Calculated properties

Formula; Symmetry; Functional; Electronic permittivity behind the polarons
sulphur (S); #154; perturbation theory for the dielectric response (r2SCAN); 5.50